First-principles data

Calculations on InGa3Te3S in P3m1 (at 1.5 GPa) with MACE-MPA-0+D3(BJ) (machine-learned potential) yield a lowest optical phonon at the zone centre (negative if imaginary) of 25.56 cm⁻¹. With DFT (r2SCAN), we obtain for CdNbNi2 in P4/mmm (on the lattice of CdNbPt2) a lowest optical phonon at the zone centre (negative if imaginary) of 60.55 cm⁻¹. With DFT (r2SCAN), we obtain for trigonal InGa₂Al₃As₆ in P3m1 a lowest optical phonon at the zone centre (negative if imaginary) of 35.95 cm⁻¹. With DFT (PBEsol), we obtain for monoclinic C₄SiGe₅ in Cm a lowest optical phonon at the zone centre (negative if imaginary) of 90.13 cm⁻¹. Calculations on tetragonal MgNiO₂ in P4/mmm with SOGGA (remark: doubtful) yield a lowest optical phonon at the zone centre (negative if imaginary) of 209.8 cm⁻¹. Calculations on hexagonal SrCdSi in P6₃/mmc (on the lattice of SrZnSi) with BEEF-vdW yield a lowest optical phonon at the zone centre (negative if imaginary) of 53.55 cm⁻¹. Calculations on tetragonal LaIr₅Al₂ in I4/mmm (on the lattice of LaPt5Al2) with DFT (PBEsol) yield a lowest optical phonon at the zone centre (negative if imaginary) of 29.92 cm⁻¹. Calculations on trigonal CsKNaSb in P3̄m1 with DFT (r2SCAN) yield a lowest optical phonon at the zone centre (negative if imaginary) of 35.80 cm⁻¹. With BEEF-vdW, we obtain for gamma-gallium selenide (-0.8% uniaxial strain along [11-20]) (remark: doubtful: the differences between the cells may be largely numerical noise or rounding) a lowest optical phonon at the zone centre (negative if imaginary) of 58.00 cm⁻¹. Calculations on orthorhombic magnesium metastannate (MgSnO₃) in Pnma with DFT (PBEsol) yield a lowest optical phonon at the zone centre (negative if imaginary) of -147.5 cm⁻¹. With DFT (r2SCAN), we obtain for orthorhombic ScAl₃Si₂O₁₀ in Pnn2 a lowest optical phonon at the zone centre (negative if imaginary) of -78.15 cm⁻¹, a mean electronic relative permittivity of 2.815 and a long-wavelength refractive index (mean over directions) of 1.678. With DFT (PBEsol), we obtain for rhombohedral Ta₂NbMoC₃ in R3m a lowest optical phonon at the zone centre (negative if imaginary) of 73.34 cm⁻¹, a resistivity from phonons at 300 K (in the basal plane) of 51.23 μΩ cm, a resistivity from phonons at 300 K (along c) of 75.40 μΩ cm, an electron-phonon coupling constant λ of 0.556 and an electrons' mean free path at 300 K of 2.982 nm. With SevenNet-l3i5 (machine-learned potential), we obtain for Co2IrNi3Ga2 in P-4m2 a lowest optical phonon at the zone centre (negative if imaginary) of 90.67 cm⁻¹. Calculations on rhombohedral Pb₄CdSTe₄ in R3̄m (+3% uniaxial strain along [1-100], other dimensions held) with MACE-MPA-0 (machine-learned potential) yield a lowest optical phonon at the zone centre (negative if imaginary) of -32.99 cm⁻¹. Calculations on monoclinic PbCd₃S₄ in Cm (on the lattice of PbCd3Se4) with DFT (PBEsol) yield a lowest optical phonon at the zone centre (negative if imaginary) of 32.52 cm⁻¹. Calculations on cubic NbRu₂Zn in Fm3̄m (at 10 GPa) with PET-MAD-S 1.6 (machine-learned potential) yield a lowest optical phonon at the zone centre (negative if imaginary) of 207.2 cm⁻¹. With hybrid DFT (HSE06), we obtain for rhombohedral CaCdPH in R3̄m a lowest optical phonon at the zone centre (negative if imaginary) of 72.47 cm⁻¹. With DFT (PBEsol), we obtain for Nb2Ta2CN3 in P3m1 a lowest optical phonon at the zone centre (negative if imaginary) of 102.5 cm⁻¹, a resistivity from phonons at 300 K (in the basal plane) of 42.84 μΩ cm, a resistivity from phonons at 300 K (along c) of 353.9 μΩ cm, an electron-phonon coupling constant λ of 0.938 and an electrons' mean free path at 300 K of 2.418 nm. With DFT (PBEsol), we obtain for tetragonal Zn₂SnSiN₄ in I4̄ (-2% biaxial strain in the (001) plane) a lowest optical phonon at the zone centre (negative if imaginary) of 155.0 cm⁻¹, a mean electronic relative permittivity of 6.269 and a long-wavelength refractive index (mean over directions) of 2.504. With PET-MAD-S 1.6 (machine-learned potential), we obtain for monoclinic AgBi₂S₃F in P2₁/m a lowest optical phonon at the zone centre (negative if imaginary) of 15.13 cm⁻¹. Calculations on orthorhombic NbWAl in Imma with PET-OMat-S (machine-learned potential) yield a lowest optical phonon at the zone centre (negative if imaginary) of 80.66 cm⁻¹. Calculations on CaHfO3 in R3c with DFT (PBEsol) yield a lowest optical phonon at the zone centre (negative if imaginary) of 158.6 cm⁻¹. Calculations on hexagonal Y₃Pt₂CuAl₃ in P6̄2m with MACE-MPA-0 (machine-learned potential) yield a lowest optical phonon at the zone centre (negative if imaginary) of 73.52 cm⁻¹. Calculations on rhombohedral ZrMo₂N₃ in R32 with MACE-MPA-0 (machine-learned potential) (remark: doubtful: it relaxed to a cell whose proportions differ from the given one's by over 8%) yield a lowest optical phonon at the zone centre (negative if imaginary) of -137.2 cm⁻¹. With PET-OMAD-S+D3(BJ) (machine-learned potential), we obtain for orthorhombic BaSrMgAs₂ in Cmc2₁ a lowest optical phonon at the zone centre (negative if imaginary) of 67.16 cm⁻¹, a mean lattice thermal conductivity at 300 K of 2.183 W/(m K) and a mean lattice thermal conductivity at 300 K with a single isotope of each element of 2.193 W/(m K). Calculations on cubic VAu₇ in Fm3̄m with DFT (PBEsol) yield a lowest optical phonon at the zone centre (negative if imaginary) of 55.55 cm⁻¹. With PET-OMat-S+D3(BJ) (machine-learned potential), we obtain for trigonal Hf₂ZrSnSe₈ in P3m1 (+1.2% shear strain between [11-20] and [0001]) a lowest optical phonon at the zone centre (negative if imaginary) of 17.32 cm⁻¹. Calculations on trigonal AcHgO₆I in P312 with DFT (r2SCAN) yield a lowest optical phonon at the zone centre (negative if imaginary) of -30.92 cm⁻¹, a mean electronic relative permittivity of 3.831, a long-wavelength refractive index (mean over directions) of 1.957 and a birefringence (extraordinary less ordinary index) of -0.146. With SevenNet-l3i5 (machine-learned potential), we obtain for monoclinic Ti₂W in C2/m a lowest optical phonon at the zone centre (negative if imaginary) of 93.33 cm⁻¹. Calculations on chalcopyrite CuBSe₂ in I4̄2d (-3% biaxial strain in the (100) plane) with hybrid DFT (HSE06) yield a lowest optical phonon at the zone centre (negative if imaginary) of 66.35 cm⁻¹. Calculations on monoclinic Sn₂SiGe₃ in Cm with PET-OMAD-S (machine-learned potential) yield a lowest optical phonon at the zone centre (negative if imaginary) of 54.79 cm⁻¹, a mean lattice thermal conductivity at 300 K of 14.40 W/(m K) and a mean lattice thermal conductivity at 300 K with a single isotope of each element of 15.44 W/(m K). With DFT (r2SCAN), we obtain for monoclinic Li₂YInSeS₃ in Pm a lowest optical phonon at the zone centre (negative if imaginary) of 67.24 cm⁻¹, a mean electronic relative permittivity of 6.082 and a long-wavelength refractive index (mean over directions) of 2.466.